First-principles data

crystal, symmetry, functional, result
K2WO2F4, C2/m, PET-MAD-S 1.6 (machine-learned potential), unit cell volume (18 atoms) 271.2 Å³
Fe4Ni, "Fmmm, No. 69", PET-OMat-S (machine-learned potential), cell volume V (20 atoms) 228.4 Å³
Ba2(AsO4)F, "P21/c, No. 14", r2SCAN+rVV10, unit cell volume (Z = 4) 569.6 Å³
Sc3VC4, "Immm, No. 71", r2SCAN, cell volume (Z = 2) 186.4 Å³
AlPS4 (aluminum thiophosphate), "P-42c, No. 112", r2SCAN+rVV10, conventional cell volume 288.1 Å³; number of formula units Z 2
Nb7Mo, "P4/mmm, No. 123", PBEsol, unit cell volume 137.4 Å³; number of formula units Z 1; volume per atom 17.18 Å³
Hf3Zr3CN5, "Cm, No. 8", PET-MAD-S 1.6 (machine-learned potential), unit cell volume (Z = 2) 286.6 Å³
LaFeAl11, "C2/m, No. 12", r2SCAN, unit cell volume 440.4 Å³; number of atoms in the cell 26; volume per atom 16.94 Å³
GdNpRu2, "P4/mmm, No. 123", r2SCAN, cell volume V 78.92 Å³; number of formula units Z 1; volume per atom 19.73 Å³
W5Mo3, "P4/mmm, No. 123", r2SCAN+rVV10, cell volume V 125.5 Å³; number of atoms in the cell 8
Nb6GaC4, "Cmcm, No. 63", r2SCAN, unit-cell volume (44 atoms) 571.1 Å³
IrB, P-6m2, r2SCAN, unit cell volume (2 atoms) 21.52 Å³
CeFeGe3, "Fmm2, No. 42", PBEsol, volume of the conventional unit cell 352.5 Å³; number of atoms in the cell 20; volume per atom 17.62 Å³
Pd6NiAl, "P4/mmm, No. 123", optPBE-vdW, unit-cell volume 117.7 Å³; number of atoms in the cell 8
GdPtIn2, "Cmcm, No. 63", r2SCAN, conventional cell volume 356.5 Å³; number of atoms in the cell 16; volume per atom 22.28 Å³
Sn3Ge4C, P3m1, HSE06, cell volume (8 atoms) 191.5 Å³